First-principles data

- Zn2Ti3O8 in C2/m: r2SCAN (remark: has imaginary modes) most imaginary phonon frequency -34 cm-1, highest lattice vibrational frequency 751 cm-1, highest LO phonon frequency at Γ 751 cm-1
- LaCOB in Cm: r2SCAN (remark: has imaginary modes) most imaginary phonon frequency -38 cm-1, highest lattice vibrational frequency 1354 cm-1, highest LO phonon frequency at Γ 1354 cm-1
- tungsten diselenide in P$\bar{6}$m2: r²SCAN+rVV10 (remark: has imaginary modes) most imaginary phonon frequency -14 cm-1, highest lattice vibrational frequency 310 cm-1
- Ba3GeO4 in Pmn21: r2SCAN (remark: has imaginary modes) most imaginary phonon frequency -57 cm-1, highest lattice vibrational frequency 669 cm-1, highest LO phonon frequency at Γ 661 cm-1
- AgIrS$_{2}$O$_{8}$ in C2/m: r2SCAN (remark: has imaginary modes) most imaginary phonon frequency -50 cm-1, highest lattice vibrational frequency 1284 cm-1
- MnInB$_{2}$F$_{8}$ in P$\bar{3}$m1: r²SCAN+U (remark: has imaginary modes) most imaginary phonon frequency -94 cm-1
- ZrRhSr$_{2}$O$_{6}$ in P$\bar{1}$: r2SCAN (remark: has imaginary modes) most imaginary phonon frequency -45 cm-1
- Co$_{3}$GeSi$_{2}$ in P6/mmm: r2SCAN (remark: has imaginary modes) most imaginary phonon frequency -122 cm-1, highest lattice vibrational frequency 489 cm-1
- bcc antimony: r²SCAN+rVV10 (remark: has imaginary modes) most imaginary phonon frequency -72 cm-1, highest lattice vibrational frequency 99 cm-1
- Ca$_{2}$Te$_{2}$O$_{7}$ in Cm: r2SCAN (remark: has imaginary modes) most imaginary phonon frequency -23 cm-1, highest lattice vibrational frequency 822 cm-1, highest LO phonon frequency at Γ 821 cm-1
- Zn2Ti2SnO7 in Cmcm: r2SCAN (remark: has imaginary modes) most imaginary phonon frequency -28 cm-1, highest lattice vibrational frequency 839 cm-1, highest LO phonon frequency at Γ 839 cm-1